First-principles data

Crystal, Space group, Theory, Result
CuIn₂PSe₂, "I4̄m2, No. 119", r2SCAN, total magnetic moment per formula unit 0.00 Bohr magnetons
Ca₃Mn₃SnGe₂, "P6̄2m, No. 189", r2SCAN, magnetic moment 5.0 μB/formula unit